DFT results

When Ag3AsS3Te [R3m] is calculated with PET-MAD-S 1.6 (machine-learned potential) (remark: doubtful: it relaxed to a cell whose proportions differ from the given one's by over 8%; without LO-TO splitting), the highest-frequency Γ mode without LO–TO splitting is 401 cm^-1.
When Na3Ca3GaP4 [P63mc] (at T = 600 K) is calculated with DFT-r2SCAN, the cubic anharmonic force as a percentage of the harmonic force at classical thermal displacements is 29, the percent 4-phonon contribution to τ⁻¹ of heat-carrying phonons is 12 and the coherence contribution to lattice thermal conductivity in percent is 39.